DFT results

The S 2p level in NaCl-type scandium monosulfide (reference: 2H-TaS2, in space group 194) was studied in r2SCAN meta-GGA, where its core-electron binding energy (CEBE) measured from the Fermi level equals 163.15 eV, its binding energy shift ΔE_B equals 2.34 eV, its core-level binding energy shift due to initial-state effects equals 2.04 eV and its final-state relaxation component of ΔBE equals 0.29 eV. Within r2SCAN meta-GGA, the Cr 2p level in hexagonal chromium gallium carbide (P63/mmc) (reference: chromium, in space group 229) is found to have a core-electron binding energy (CEBE) measured from the Fermi level of 573.77 eV, a binding energy shift ΔE_B of -0.49 eV, a core-level binding energy shift due to initial-state effects of -0.52 eV and a final-state relaxation component of ΔBE of 0.03 eV. Within HSE06 hybrid DFT, the Zr 3d5/2 level in hexagonal Zr3Cu4Si2 (P-62m) is found to have a core-electron binding energy (CEBE) measured from the Fermi level of 178.19 eV. Within r2SCAN meta-GGA, the Fe 2p core level of Fe15Co (Pm-3m) (reference: LaFePO, in space group 129) is found to have a core-electron binding energy (CEBE) measured from the Fermi level of 706.93 eV, a binding energy shift ΔE_B of 0.13 eV, a core-level binding energy shift due to initial-state effects of -0.09 eV and a final-state relaxation component of ΔBE of 0.22 eV. Within r2SCAN meta-GGA, the Al 2p level in G-phase Ti6Ni7Al16 (reference: aluminium, in space group 225) is found to have a core-electron binding energy (CEBE) measured from the Fermi level of 72.10 eV, a binding energy shift ΔE_B of -0.60 eV, a core-level binding energy shift due to initial-state effects of -0.92 eV and a final-state relaxation component of ΔBE of 0.32 eV. The Pd 3d core level of Pd2Sn (Pnma) (reference: palladium, in space group 225) was studied in r2SCAN meta-GGA, where its core-electron binding energy (CEBE) measured from the Fermi level equals 336.36 eV, its binding energy shift ΔE_B equals 1.28 eV, its core-level binding energy shift due to initial-state effects equals 0.57 eV and its final-state relaxation component of ΔBE equals 0.71 eV. Within r2SCAN meta-GGA, the Y 3d level in NaCl-type yttrium antimonide (reference: yttrium, in space group 194) is found to have a core-electron binding energy (CEBE) measured from the Fermi level of 156.66 eV, a binding energy shift ΔE_B of 0.86 eV, a core-level binding energy shift due to initial-state effects of 0.39 eV and a final-state relaxation component of ΔBE of 0.47 eV. The Ti 2p core level of TiRh (P4/mmm) (reference: titanium, in space group 194) was studied in r2SCAN meta-GGA, where its core-electron binding energy (CEBE) measured from the Fermi level equals 453.88 eV, its binding energy shift ΔE_B equals 0.08 eV, its core-level binding energy shift due to initial-state effects equals 0.63 eV and its final-state relaxation component of ΔBE equals -0.54 eV.